First-principles data

DFT-r2SCAN predicts that the Ga2In6PtO8 (110) surface (Fm-3m) (terminated by a half layer of In, with 2 O beneath, from the bulk band edges) has a surface ionisation energy of 4.72 eV.
r2SCAN+rVV10 gives the GdKS2 (10-11) surface (R-3m) (terminated by a half layer of K, with S beneath, from the bulk band edges) a surface ionisation energy of 4.77 eV.
DFT-r2SCAN predicts that the Ag2BaS2 (10-11) surface (P-3m1) (Ag-terminated, with S beneath, from the bulk band edges) has a surface ionisation energy of 4.35 eV.
DFT-HSE06 predicts that the C8H4N4O2Pb (111) surface (C222_1) (H-terminated, with N beneath, from the bulk band edges) has a surface ionisation energy of 7.23 eV.